DFT results

Within PBEsol, Na6NI3 (space group Fm-3m, No. 225) is found to have a cell volume (40 atoms) of 1198 Å³.
Within HSE06, Ti6CN5 (space group P-6m2, No. 187) is found to have a cell volume (Z = 1) of 117.5 Å³.